monoclinic La1 O6 Ru1 Sr2 (#12) | r2SCAN | convex hull distance ΔE_hull: 36 meV atom⁻¹ | atomisation energy per atom: 5.71 eV atom⁻¹ | density: 5.76 g/cm³
triclinic Br6 In1 Na1 Sn2 (#1) | r2SCAN+rVV10 | convex hull distance ΔE_hull: 49 meV atom⁻¹ | atomisation energy per atom: 2.92 eV atom⁻¹ | density: 4.23 g/cm³ | ΔE_f with SOC: -0.954 eV atom⁻¹
trigonal Ba3 Fe2 Ir1 O9 (#164) | r2SCAN+U | convex hull distance ΔE_hull: 9 meV atom⁻¹ | density: 7.23 g/cm³ | ΔE_f with SOC: -2.200 eV atom⁻¹
Mg2FeO2(BO3) (Pbam) | r2SCAN+U | convex hull distance ΔE_hull: 0.0 meV atom⁻¹ | density: 3.78 g/cm³; vs measured: density 3.8 g/cm³ (ludwigite, specific gravity)
tetragonal Ba1 Mo2 O8 Sr1 (#119) | r2SCAN | convex hull distance ΔE_hull: 50 meV atom⁻¹ | atomisation energy per atom: 5.87 eV atom⁻¹ | density: 4.19 g/cm³
sodium vanadium jarosite (NaV3(SO4)2(OH)6) | r2SCAN+U | convex hull distance ΔE_hull: 0.0 meV atom⁻¹ | density: 3.03 g/cm³
monoclinic O9 P2 Pb4 (#14) | r2SCAN | convex hull distance ΔE_hull: 0.0 meV atom⁻¹ | atomisation energy per atom: 4.87 eV atom⁻¹ | density: 7.14 g/cm³ | ΔE_f with SOC: -1.882 eV atom⁻¹
KPaSe2S (P4/mmm) | r2SCAN+rVV10 | convex hull distance ΔE_hull: 39 meV atom⁻¹ | atomisation energy per atom: 4.87 eV atom⁻¹ | density: 4.91 g/cm³ | ΔE_f with SOC: -1.623 eV atom⁻¹
h-MgO (P63/mmc) | r2SCAN | convex hull distance ΔE_hull: 62 meV atom⁻¹ | atomisation energy per atom: 5.19 eV atom⁻¹ | density: 3.04 g/cm³; vs measured: MgO (Fm-3m): cohesive energy 1000 kJ/mol (enthalpy of atomization), density 3.58 g/cm³ (Irtran 5)
orthorhombic Ba1 Cr1 F5 (#19) | r2SCAN+U | convex hull distance ΔE_hull: 0.0 meV atom⁻¹ | density: 4.83 g/cm³
monoclinic F3 N2 Pd2 (#12) | r2SCAN+rVV10 | convex hull distance ΔE_hull: 158 meV atom⁻¹ | atomisation energy per atom: 3.79 eV atom⁻¹ | density: 4.68 g/cm³
monoclinic Fe1 La1 O6 Ru1 Sr1 (#7) | r2SCAN+U | convex hull distance ΔE_hull: 8 meV atom⁻¹ | density: 6.52 g/cm³
NaBiHgF6 (P3) | r2SCAN | convex hull distance ΔE_hull: 0.0 meV atom⁻¹ | atomisation energy per atom: 3.40 eV atom⁻¹ | density: 7.74 g/cm³ | ΔE_f with SOC: -2.311 eV atom⁻¹
triclinic F1 Mn1 O4 P1 (#2) | r2SCAN+U | convex hull distance ΔE_hull: 31 meV atom⁻¹ | density: 3.59 g/cm³
orthorhombic B1 Ba3 O12 P3 (#73) | r2SCAN | convex hull distance ΔE_hull: 3 meV atom⁻¹ | atomisation energy per atom: 5.94 eV atom⁻¹ | density: 4.15 g/cm³; vs measured: density 4.209 g/cm³ (orthorhombic, calculated from X-ray cell)
cubic Be1 Se4 Zn3 (#215) | r2SCAN | convex hull distance ΔE_hull: 17 meV atom⁻¹ | atomisation energy per atom: 3.15 eV atom⁻¹ | density: 5.09 g/cm³
trigonal As2 K1 Na1 Pb2 (#156) | r2SCAN+rVV10 | convex hull distance ΔE_hull: 2 meV atom⁻¹ | atomisation energy per atom: 2.81 eV atom⁻¹ | density: 5.75 g/cm³ | ΔE_f with SOC: -0.394 eV atom⁻¹
trigonal elemental phosphorus (P) (#164) | r2SCAN+rVV10 | convex hull distance ΔE_hull: 53 meV atom⁻¹ | atomisation energy per atom: 3.50 eV atom⁻¹ | density: 2.38 g/cm³; vs measured: P (phase not stated): cohesive energy 3.43 eV per atom (0 K); P (yellow, I-43m): density 1.83 g/cm³ (288 to 293 K)
tetragonal Cl7 Fr3 Hg2 (#139) | r2SCAN+rVV10 | convex hull distance ΔE_hull: 1 meV atom⁻¹ | density: 5.58 g/cm³ | ΔE_f with SOC: -1.608 eV atom⁻¹
Al(C4O4)(OH)·3H2O (P-1) | r2SCAN+rVV10 | convex hull distance ΔE_hull: 132 meV atom⁻¹ | atomisation energy per atom: 4.86 eV atom⁻¹ | density: 1.93 g/cm³
monoclinic Co1 Cu2 F9 Rb3 (#8) | r2SCAN+U | convex hull distance ΔE_hull: 18 meV atom⁻¹ | density: 4.87 g/cm³
tetragonal Cl3 Cs2 O2 Rb5 (#139) | r2SCAN+rVV10 | convex hull distance ΔE_hull: 36 meV atom⁻¹ | atomisation energy per atom: 2.98 eV atom⁻¹ | density: 3.46 g/cm³
rhombohedral Cl6 Hg1 Na2 Pb1 (#146) | r2SCAN+rVV10 | convex hull distance ΔE_hull: 44 meV atom⁻¹ | atomisation energy per atom: 2.91 eV atom⁻¹ | density: 4.21 g/cm³ | ΔE_f with SOC: -1.472 eV atom⁻¹
triclinic C16H28N10NiO10 (#2) | r2SCAN+rVV10 | convex hull distance ΔE_hull: 188 meV atom⁻¹ | atomisation energy per atom: 4.57 eV atom⁻¹ | density: 1.69 g/cm³